Q: What does r2SCAN+rVV10 give for cubic Sn2Ta2O7 (space group Fd-3m)?
A: The unit cell volume (88 atoms) is 1191 Å³.

Task: estimate the hybrid DFT (HSE06) result for tetragonal NaHgSbSe4 (space group I-4).
Answer: unit cell volume 473.6 Å³ and number of formula units Z 2

Q: What does PET-OMAD-S (machine-learned potential) give for monoclinic Cd3Zn3S4Se2 (space group C2)?
A: The unit cell volume (Z = 2) is 548.9 Å³ and the volume per atom is 22.87 Å³.

Q: What does DFT (r2SCAN) give for orthorhombic Ti2TaRe5N12 (space group Amm2)?
A: The unit cell volume (Z = 2) is 430.8 Å³.

Task: estimate the rVV10 result for Ta4C2Se2TeS (space group Cm).
Answer: unit cell volume 366.0 Å³ and number of formula units Z 2

Task: estimate the MACE-MPA-0 (machine-learned potential) result for monoclinic Sr2MgO2I2 (space group C2/m).
Answer: unit cell volume (14 atoms) 365.2 Å³

Q: What does DFT (r2SCAN) give for orthorhombic BaNi2P4 (space group Immm)?
A: The unit cell volume (14 atoms) is 245.7 Å³ and the volume per atom is 17.55 Å³.

Task: estimate the OFR2 result for rhombohedral LaAuO2 (space group R-3m).
Answer: unit cell volume (hexagonal axes, Z = 3) 227.6 Å³

Q: What does r2SCAN+rVV10 give for pyrite-type PtBi2 (space group Pa-3)?
A: The unit cell volume is 306.4 Å³ and the number of atoms in the cell is 12.

Task: estimate the DFT (r2SCAN) result for α-Na2Ti3Cl8.
Answer: unit cell volume (hexagonal axes, Z = 3) 927.0 Å³

Q: What does GFN1-xTB (tight binding) give for 3R-WS2?
A: The unit cell volume (hexagonal axes) is 152.5 Å³, the number of formula units Z is 3 and the volume per atom is 16.95 Å³.

Q: What does DFT (PBE) give for θ-CuAl2 (space group I4/mcm)?
A: The unit cell volume (12 atoms) is 178.9 Å³.

Q: What does revPBE0 give for InGaPAs (space group P2221)?
A: The unit cell volume is 196.3 Å³, the number of atoms in the cell is 8 and the volume per atom is 24.53 Å³.

Q: What does rVV10 give for orthorhombic HRhO2 (space group Pmn2_1)?
A: The unit cell volume (8 atoms) is 78.54 Å³ and the volume per atom is 9.817 Å³.

Q: What does DFT (r2SCAN) give for cubic Zn6SnSiNF (space group F-43m)?
A: The unit cell volume (40 atoms) is 615.3 Å³.

Task: estimate the DFT (r2SCAN) result for rhombohedral NaLi2WF6 (space group R-3) (remark: doubtful: a missing or small moment may come from starting with too little spin, or none).
Answer: unit cell volume (hexagonal axes) 356.6 Å³ and number of atoms in the cell 30